Simulation summary

1. Fm-3m PbSe(110)/R-3c PrAlO<sub>3</sub>(11-20), coincidence cell 2: r²SCAN+rVV10 ideal work of separation 0.636 J/m², closest atomic contact across the interface 2.48 Å, interfacial dipole -0.405 eV
2. Pm-3m TiRu(100) on Immm Sr2PdO3(001): r²SCAN+rVV10 (remark: this method failed a lab check: work of separation) ideal work of separation 2.55 J/m²
3. P-3m1 HfS<sub>2</sub>(0001)/Pnma GeS(100): r²SCAN+rVV10 ideal work of separation 0.312 J/m², closest atomic contact across the interface 3.24 Å, interfacial dipole 0.409 eV
4. Pnma Rb<sub>2</sub>ZnCl<sub>4</sub>(001)/P-3m1 SrMg<sub>2</sub>N<sub>2</sub>(10-11): r²SCAN+rVV10 ideal work of separation 0.31 J/m², closest atomic contact across the interface 2.68 Å, interfacial dipole -0.67 eV
5. Im-3m Ta(100) on P21/c HfO2(11-1): r²SCAN+rVV10 (remark: this method failed a lab check: work of separation) ideal work of separation 2.30 J/m²
6. Os(0001) on W2C(111) (ζ-Fe2N structure): r²SCAN+rVV10 ideal work of separation 4.29 J/m², work of adhesion (lesser of the work of separation and twice the metal surface energy) 4.29 J/m², equilibrium contact angle 79.8 deg, equilibrium interface separation d<sub>eq</sub> 1.82 Å
7. P6<sub>3</sub>/mmc PdTe(10-10)/Fm-3m YSe(100): r²SCAN+rVV10 ideal work of separation 1.41 J/m², closest atomic contact across the interface 2.85 Å, work function difference (PdTe minus YSe) 2.27 eV
8. R-3m NaHoS2(0001) on Pmn21 Cu2CdSiSe4(010): r²SCAN+rVV10 ideal work of separation 0.32 J/m², closest atomic contact across the interface 3.01 Å, interfacial dipole -0.90 eV